trigonal CaScCu2Ge2 (P-3m1) by r2SCAN (remark: metallic, and in good metals electrons carry most of the heat) -> electronic contribution to the thermal conductivity (WF law, PBEsol, 300 K) 18 W/m-K, B/G 1.57, longitudinal sound velocity 5.19 km s⁻¹, v_t 3.05 km s⁻¹, mean sound velocity v_m 3.38 km s⁻¹, characteristic Debye temperature Θ 382 K, glass limit of κ_lat 0.91 W/m-K
orthorhombic LaAg3Al2 (Cmmm) by r2SCAN (remark: metallic, and in good metals electrons carry most of the heat) -> electronic contribution to the thermal conductivity at 300 K (Wiedemann–Franz law) 41 W/m-K, B/G 2.02, longitudinal sound velocity 4.60 km s⁻¹, v_t 2.51 km s⁻¹, mean sound velocity v_m 2.80 km s⁻¹, characteristic Debye temperature Θ 306 K, glass limit of κ_lat 0.72 W/m-K
hexagonal Mg2TaAlB8 (P6/mmm) by r2SCAN (remark: metallic, and in good metals electrons carry most of the heat) -> electronic contribution to the thermal conductivity (WF law, PBEsol, 300 K) 72 W/m-K, B/G 1.22, longitudinal sound velocity 8.84 km s⁻¹, v_t 5.54 km s⁻¹, mean sound velocity v_m 6.10 km s⁻¹, characteristic Debye temperature Θ 868 K, glass limit of κ_lat 2.5 W/m-K
Ca2Zn6Ge3 (P-62m) by r2SCAN (remark: metallic, and in good metals electrons carry most of the heat) -> electronic contribution to the thermal conductivity at 300 K (Wiedemann–Franz law) 13 W/m-K, B/G 1.57, longitudinal sound velocity 4.75 km s⁻¹, v_t 2.79 km s⁻¹, mean sound velocity v_m 3.09 km s⁻¹, characteristic Debye temperature Θ 347 K, glass limit of κ_lat 0.82 W/m-K
monoclinic Hf6N5 (C2/m) by r2SCAN (remark: metallic, and in good metals electrons carry most of the heat) -> electronic contribution to the thermal conductivity at 300 K (Wiedemann–Franz law) 18 W/m-K, B/G 1.84, longitudinal sound velocity 5.62 km s⁻¹, v_t 3.15 km s⁻¹, mean sound velocity v_m 3.51 km s⁻¹, characteristic Debye temperature Θ 449 K, glass limit of κ_lat 1.2 W/m-K
hexagonal Fe6Ga2B (P-62m) by r2SCAN (remark: metallic, and in good metals electrons carry most of the heat) -> electronic contribution to the thermal conductivity (WF law, PBEsol, 300 K) 35 W/m-K, B/G 2.05, longitudinal sound velocity 5.86 km s⁻¹, v_t 3.19 km s⁻¹, mean sound velocity v_m 3.55 km s⁻¹, characteristic Debye temperature Θ 467 K, glass limit of κ_lat 1.3 W/m-K
tetragonal Sr2CuN2 (I4/mmm) by r2SCAN (remark: metallic, and in good metals electrons carry most of the heat) -> electronic contribution to the thermal conductivity at 300 K (Wiedemann–Franz law) 22 W/m-K, B/G 2.09, longitudinal sound velocity 5.04 km s⁻¹, v_t 2.73 km s⁻¹, mean sound velocity v_m 3.04 km s⁻¹, characteristic Debye temperature Θ 344 K, glass limit of κ_lat 0.84 W/m-K
hexagonal Y3PtAl3Si2 (P-62m) by r2SCAN (remark: metallic, and in good metals electrons carry most of the heat) -> electronic contribution to the thermal conductivity at 300 K (Wiedemann–Franz law) 12 W/m-K, B/G 1.56, longitudinal sound velocity 5.81 km s⁻¹, v_t 3.41 km s⁻¹, mean sound velocity v_m 3.78 km s⁻¹, characteristic Debye temperature Θ 420 K, glass limit of κ_lat 0.98 W/m-K